crystal & space group & method & real permittivity ε′ at 633 nm & imaginary dielectric function ε$_2$(633 nm) \\
\hline
Cu$_5$Te$_2$S$_2$ & #12 & r²SCAN & -1.9 & 14 \\
Mg4Pt5Al & P4/mmm & r²SCAN & -8.6 & 16 \\